Computed values

3R-silver aluminate, -1.5% isotropic strain within the (10-10) plane
functional: PBEsol on HSE06 bands + SOC
electron mobility averaged over all directions at room temperature: 88.50 cm²/Vs
electron mobility at room temperature averaged over directions in the strained plane: 105.8 cm²/Vs
μe at room temperature (⊥ strained plane): 53.96 cm²/Vs